According to SG4, Rb2PoBr6 [I4/m] has a frequency of the lowest Γ-point optical mode (negative values denote imaginary frequencies) of 14.76 cm-1, a one-third of the trace of the high-frequency dielectric tensor of 3.706, a long-wavelength refractive index n<sub>∞</sub> averaged over polarisation directions of 1.925 and a birefringence (n<sub>e</sub> − n<sub>o</sub>) of -0.012.
At the MACE-MPA-0+D3(BJ) (machine-learned potential) level, monoclinic ZrSe<sub>2</sub>Br<sub>2</sub> [C2/m, no. 12] shows a frequency of the lowest Γ-point optical mode (negative values denote imaginary frequencies) of 56.50 cm-1.
According to DFT-PBEsol, chalcopyrite ZGP (-1.5% equibiaxial strain in (001)) has a frequency of the lowest Γ-point optical mode (negative values denote imaginary frequencies) of 91.91 cm-1, a one-third of the trace of the high-frequency dielectric tensor of 12.25 and a long-wavelength refractive index n<sub>∞</sub> averaged over polarisation directions of 3.500. In the lab, unstrained ZnGeP2 (chalcopyrite, I-42d) shows an electronic permittivity of 10.07 and a refractive index of 3.09.
At the DFT-HSE06 level, rhombohedral ZnCd<sub>4</sub>S<sub>2</sub>Se<sub>3</sub> [R3m, no. 160] (-1% equibiaxial strain in (0001)) shows a frequency of the lowest Γ-point optical mode (negative values denote imaginary frequencies) of 26.76 cm-1.